{"formula": "Mg2CoAg", "sg": "P4/mmm", "xc": "PET-OMat-S (machine-learned potential)", "conventional cell volume (Z = 1) [Å³]": 64.34}
{"formula": "Li2CdSnS4", "sg": "I-42m", "xc": "SevenNet-0 (machine-learned potential)", "volume of the unit cell (Z = 2) [Å³]": 372.5}
{"formula": "Bi2PaMoO8", "sg": "Cmmm", "xc": "r²SCAN", "unit cell volume (Z = 2) [Å³]": 363.6, "volume per atom [Å³]": 15.15}
{"formula": "Mg3CdO4", "sg": "Pm-3m", "xc": "MACE-MPA-0 (machine-learned potential)", "volume of the unit cell [Å³]": 87.63, "number of formula units Z": 1, "volume per atom [Å³]": 10.95}
{"formula": "Pt2NiAl3", "sg": "P4/mmm", "xc": "PBEsol", "volume of the conventional unit cell (6 atoms) [Å³]": 80.89}
{"formula": "CdNiSi2O6", "sg": "C2/c", "xc": "PBE", "unit cell volume (Z = 4) [Å³]": 458.8}
{"formula": "Ti3Co5B2", "sg": "P4/mbm", "xc": "r²SCAN", "unit-cell volume [Å³]": 216.4, "number of formula units Z": 2}
{"formula": "CsCl-type LiMg", "xc": "PBE+D3(BJ)", "unit cell volume [Å³]": 37.45, "number of atoms in the cell": 2}
{"formula": "Tm3NbO7", "sg": "Cm", "xc": "PBE", "volume of the unit cell [Å³]": 287.3, "number of atoms in the cell": 22}
{"formula": "Al3GaN4", "sg": "P-4m2", "xc": "LAK", "unit cell volume [Å³]": 86.38, "number of formula units Z": 1, "volume per atom [Å³]": 10.80}
{"formula": "LaZrNO2", "sg": "Pmma", "xc": "LAK", "cell volume V (10 atoms) [Å³]": 148.4}
{"formula": "In2NAs", "sg": "P3m1", "xc": "vdW-DF", "cell volume (4 atoms) [Å³]": 95.64}